Simulation summary

## Hf2VCr3 (R-3m, #166)
r2SCAN results
energy above the ground-state hull: 55 meV atom⁻¹
cohesive energy Ec: 4.59 eV per atom
density of states at the Fermi level: 0.77 per eV per atom
band value of the electronic specific heat coefficient: 10.92 mJ/(mol K²)
mass density: 10.04 g/cm^3
formation energy with SOC: 0.049 eV per atom

## Ba4Nb25O40 (P2/m, #10)
r2SCAN, quasi-harmonic to first order, at constant pressure, with the electrons' part, if any results
heat capacity at constant pressure at room temperature (r2SCAN): 1408 J/(mol K)

## Chevrel MgMo6S8
r2SCAN results
energy above the ground-state hull: 31 meV atom⁻¹
cohesive energy Ec: 4.83 eV per atom
density of states at the Fermi level: 0.61 per eV per atom
band value of the electronic specific heat coefficient: 21.4 mJ/(mol K²)
mass density: 5.20 g/cm^3

## BaZn5 (Pnma, #62)
r2SCAN results
energy above the ground-state hull: 0.0 meV atom⁻¹
cohesive energy Ec: 1.83 eV per atom
density of states at the Fermi level: 0.42 per eV per atom
band value of the electronic specific heat coefficient: 5.94 mJ/(mol K²)
mass density: 6.55 g/cm^3

## LaMgNi2Ga2 (P-3m1, #164), 9 GPa
PBEsol+DMFT results
Sommerfeld coefficient γ: 8.880 mJ/(mol K²)

## KVWO6 (Cc)
a learned potential, harmonic, on a structure that the potential relaxed and DFT didn't results
edge ratio ν_high/ν_low of the lowest-lying vibrational band gap predicted by an ML potential (1 for a gapless spectrum): 1.07
zero-point energy from a machine-learned potential: 69.8 meV atom⁻¹
MLIP vibrational entropy S_vib at 298 K: 194.4 J/(mol K)

## AlSnSbO6 (P-31c, #163)
r2SCAN results
isochoric molar heat capacity at 50 K: 11.7 J/(mol K)
isochoric molar heat capacity at 100 K: 45.9 J/(mol K)
isochoric molar heat capacity at 200 K: 112.5 J/(mol K)
isochoric molar heat capacity at 298 K: 155.7 J/(mol K)
isochoric molar heat capacity at 600 K: 202.5 J/(mol K)
isochoric molar heat capacity at 1000 K: 216.0 J/(mol K)

## Rb4La3CeSe8 (R-3m, #166)
r2SCAN+rVV10 results
vibrational entropy at 50 K: 112 J/(mol K)
vibrational entropy at 100 K: 299 J/(mol K)
vibrational entropy at 200 K: 546 J/(mol K)
vibrational entropy at 298 K: 699 J/(mol K)
vibrational entropy at 600 K: 974 J/(mol K)
vibrational entropy at 1000 K: 1178 J/(mol K)

## Nb2AuZn (P21/m)
r2SCAN results
energy above the ground-state hull: 108 meV atom⁻¹
cohesive energy Ec: 4.54 eV per atom
density of states at the Fermi level: 0.82 per eV per atom
band value of the electronic specific heat coefficient: 7.68 mJ/(mol K²)
mass density: 11.13 g/cm^3
formation energy with SOC: -0.120 eV per atom

## 4H-silicon carbide (SiC) (P6_3mc, #186), 2.5 GPa
r2SCAN results
lowest q = 0 optical phonon frequency ν_opt (minus sign if imaginary): 200.5 cm⁻¹
linear CTE α_avg (300 K): 2.147 10⁻⁶/K
α⊥c(300 K): 2.103 10⁻⁶/K
linear thermal expansivity along c at room temperature: 2.234 10⁻⁶/K
average Grüneisen parameter at room temperature: 0.714
heat capacity Cp at room temperature: 26.36 J/(mol K)
measured: SiC (4H, P63mc) at ambient pressure: linear thermal expansion coefficient = 4 10⁻⁶/K, linear thermal expansion coefficient = 4.2 10⁻⁶/K (in the basal plane), linear thermal expansion coefficient = 4.68 10⁻⁶/K (along c), heat capacity = 27.6 J/(mol K) (298 K); SiC (phase not stated) at ambient pressure: Grüneisen parameter = 0.76 (300 K)

## Sr2CuSn3 (Fmmm, #69)
r2SCAN results
energy above the ground-state hull: 11 meV atom⁻¹
cohesive energy Ec: 3.44 eV per atom
density of states at the Fermi level: 0.20 per eV per atom
band value of the electronic specific heat coefficient: 2.76 mJ/(mol K²)
mass density: 5.55 g/cm^3
formation energy with SOC: -0.567 eV per atom

## Ti3SiO (Cmcm, #63)
r2SCAN results
vibrational entropy at 50 K: 2.5 J/(mol K)
vibrational entropy at 100 K: 16.0 J/(mol K)
vibrational entropy at 200 K: 58.5 J/(mol K)
vibrational entropy at 298 K: 96.0 J/(mol K)
vibrational entropy at 600 K: 174.5 J/(mol K)
vibrational entropy at 1000 K: 236.0 J/(mol K)